First-principles data

With DFT (r2SCAN), we obtain for tetragonal La2Pd3GeSi4 (space group P-4m2, #115) an E_above_hull of 52 meV/atom, a cohesive energy of the solid of 5.08 eV/atom, a DOS at E_F of 0.36 per eV per atom, a bare electronic specific heat coefficient γ of 8.5 mJ/(mol K²) and a crystal density of 7.00 g cm⁻³.

With DFT (r2SCAN), we obtain for tetragonal BaCoGa6 (space group P4/mmm, #123) an E_above_hull of 77 meV/atom, a cohesive energy of the solid of 3.29 eV/atom, a DOS at E_F of 0.32 per eV per atom, a bare electronic specific heat coefficient γ of 6.00 mJ/(mol K²) and a crystal density of 6.57 g cm⁻³.

Calculations on cubic MgNiPdIn (space group F-43m, #216) with DFT (r2SCAN) yield an E_above_hull of 53 meV/atom, a cohesive energy of the solid of 3.63 eV/atom, a DOS at E_F of 0.47 per eV per atom, a bare electronic specific heat coefficient γ of 4.40 mJ/(mol K²) and a crystal density of 8.12 g cm⁻³.

Calculations on TiV5Sn2 (space group P-4m2) with DFT (r2SCAN) yield an E_above_hull of 67 meV/atom, a cohesive energy of the solid of 4.49 eV/atom, a DOS at E_F of 0.53 per eV per atom, a bare electronic specific heat coefficient γ of 10.08 mJ/(mol K²), a crystal density of 6.90 g cm⁻³ and an E_form (SOC) of -0.167 eV/atom.

Calculations on orthorhombic YAuSnTe3 (space group Cmcm, #63) with r2SCAN+rVV10 yield an E_above_hull of 67 meV/atom, a cohesive energy of the solid of 3.93 eV/atom, a DOS at E_F of 0.02 per eV per atom, a bare electronic specific heat coefficient γ of 0.30 mJ/(mol K²), a crystal density of 7.59 g cm⁻³ and an E_form (SOC) of -0.735 eV/atom.

With DFT (r2SCAN), we obtain for SrNi3Zn2 (space group P6/mmm) an E_above_hull of 8 meV/atom, a cohesive energy of the solid of 3.31 eV/atom, a DOS at E_F of 0.48 per eV per atom, a bare electronic specific heat coefficient γ of 6.72 mJ/(mol K²) and a crystal density of 7.12 g cm⁻³.

Calculations on monoclinic ZrMn3P2 (space group C2/m, #12) with DFT (r2SCAN) yield an E_above_hull of 68 meV/atom, a cohesive energy of the solid of 4.47 eV/atom, a DOS at E_F of 0.42 per eV per atom, a bare electronic specific heat coefficient γ of 6.00 mJ/(mol K²) and a crystal density of 6.48 g cm⁻³.

Calculations on monoclinic Ag3NpI2Br6 (space group C2/m, #12) with r2SCAN+U yield an E_above_hull of 36 meV/atom, a DOS at E_F of 0.48 per eV per atom, a bare electronic specific heat coefficient γ of 13.4 mJ/(mol K²), a crystal density of 5.62 g cm⁻³ and a DOS(E_F) (with SOC) of 0.56 per eV per atom.

With DFT (r2SCAN), we obtain for ScZrGa6 (space group P4/mmm) an E_above_hull of 11 meV/atom, a cohesive energy of the solid of 3.85 eV/atom, a DOS at E_F of 0.29 per eV per atom, a bare electronic specific heat coefficient γ of 5.36 mJ/(mol K²) and a crystal density of 6.78 g cm⁻³.

With DFT (r2SCAN), we obtain for orthorhombic Sc5TaIr6 (space group Immm, #71) an E_above_hull of 28 meV/atom, a cohesive energy of the solid of 6.92 eV/atom, a DOS at E_F of 0.29 per eV per atom, a bare electronic specific heat coefficient γ of 8.3 mJ/(mol K²), a crystal density of 13 g cm⁻³ and an E_form (SOC) of -1.002 eV/atom.

With DFT (r2SCAN), we obtain for cubic CrMnIrGe (space group F-43m, #216) an E_above_hull of 40 meV/atom, a cohesive energy of the solid of 4.71 eV/atom, a DOS at E_F of 0.53 per eV per atom, a bare electronic specific heat coefficient γ of 5.00 mJ/(mol K²), a crystal density of 11.28 g cm⁻³ and an E_form (SOC) of -0.270 eV/atom.

With DFT (r2SCAN), we obtain for NiPtZn3 (space group C2/c) an E_above_hull of 34 meV/atom, a cohesive energy of the solid of 3.32 eV/atom, a DOS at E_F of 0.28 per eV per atom, a bare electronic specific heat coefficient γ of 3.25 mJ/(mol K²), a crystal density of 11.38 g cm⁻³ and an E_form (SOC) of -0.364 eV/atom.

Calculations on RuCuZn4 (space group Cmmm) with DFT (r2SCAN) yield an E_above_hull of 106 meV/atom, a cohesive energy of the solid of 2.73 eV/atom, a DOS at E_F of 0.35 per eV per atom, a bare electronic specific heat coefficient γ of 4.92 mJ/(mol K²) and a crystal density of 7.30 g cm⁻³.

With r2SCAN+rVV10, we obtain for Sn4TeSe4 (space group I4/m) an E_above_hull of 61 meV/atom, a cohesive energy of the solid of 3.38 eV/atom, a DOS at E_F of 0.41 per eV per atom, a bare electronic specific heat coefficient γ of 8.73 mJ/(mol K²), a crystal density of 5.99 g cm⁻³ and an E_form (SOC) of -0.357 eV/atom.

Calculations on Mn2Co3IrGa2 (space group P-4m2) with DFT (r2SCAN) yield an E_above_hull of 12 meV/atom, a cohesive energy of the solid of 4.48 eV/atom, a DOS at E_F of 0.72 per eV per atom, a bare electronic specific heat coefficient γ of 13.52 mJ/(mol K²), a crystal density of 10.55 g cm⁻³ and an E_form (SOC) of -0.301 eV/atom.

Calculations on tetragonal Zn6Sb (space group P4/mmm, #123) with DFT (r2SCAN) yield an E_above_hull of 93 meV/atom, a cohesive energy of the solid of 1.55 eV/atom, a DOS at E_F of 0.32 per eV per atom, a bare electronic specific heat coefficient γ of 5.25 mJ/(mol K²), a crystal density of 7.03 g cm⁻³ and an E_form (SOC) of 0.072 eV/atom.

With DFT (r2SCAN), we obtain for Y3Rh3Zn (space group Cmcm) an E_above_hull of 25 meV/atom, a cohesive energy of the solid of 5.11 eV/atom, a DOS at E_F of 0.60 per eV per atom, a bare electronic specific heat coefficient γ of 9.94 mJ/(mol K²) and a crystal density of 7.50 g cm⁻³.

With r2SCAN+U, we obtain for Sr2TiNbO6 (space group P4/mmm) an E_above_hull of 5 meV/atom, a DOS at E_F of 0.21 per eV per atom, a bare electronic specific heat coefficient γ of 4.9 mJ/(mol K²) and a crystal density of 5.43 g cm⁻³.

Calculations on trigonal Mg6Pd10Cu (space group P-31m, #162) with DFT (r2SCAN) yield an E_above_hull of 104 meV/atom, a cohesive energy of the solid of 3.74 eV/atom, a DOS at E_F of 0.30 per eV per atom, a bare electronic specific heat coefficient γ of 12.1 mJ/(mol K²) and a crystal density of 8.02 g cm⁻³.

Calculations on tetragonal La2NiPt3Si4 (space group P-4m2, #115) with DFT (r2SCAN) yield an E_above_hull of 0.0 meV/atom, a cohesive energy of the solid of 5.92 eV/atom, a DOS at E_F of 0.54 per eV per atom, a bare electronic specific heat coefficient γ of 12.6 mJ/(mol K²), a crystal density of 9.61 g cm⁻³ and an E_form (SOC) of -1.089 eV/atom.

Calculations on tetragonal Ti6NbZn (space group P4/mmm, #123) with DFT (r2SCAN) yield an E_above_hull of 49 meV/atom, a cohesive energy of the solid of 4.52 eV/atom, a DOS at E_F of 1.10 per eV per atom, a bare electronic specific heat coefficient γ of 20.80 mJ/(mol K²) and a crystal density of 5.45 g cm⁻³.

With r2SCAN+rVV10, we obtain for CrMo2Te4Se2 (space group R3m) an E_above_hull of 109 meV/atom, a cohesive energy of the solid of 3.84 eV/atom, a DOS at E_F of 0.25 per eV per atom, a bare electronic specific heat coefficient γ of 5.22 mJ/(mol K²), a crystal density of 7.12 g cm⁻³ and an E_form (SOC) of -0.366 eV/atom.

Calculations on Ni20Zn3B6 (space group Fm-3m) with DFT (r2SCAN) yield an E_above_hull of 0.0 meV/atom, a cohesive energy of the solid of 4.91 eV/atom, a DOS at E_F of 0.46 per eV per atom, a bare electronic specific heat coefficient γ of 31.3 mJ/(mol K²) and a crystal density of 8.49 g cm⁻³.

With DFT (r2SCAN), we obtain for monoclinic MnGa6 (space group P2_1/m, #11) an E_above_hull of 104 meV/atom, a cohesive energy of the solid of 2.89 eV/atom, a DOS at E_F of 0.38 per eV per atom, a bare electronic specific heat coefficient γ of 6.23 mJ/(mol K²) and a crystal density of 6.41 g cm⁻³.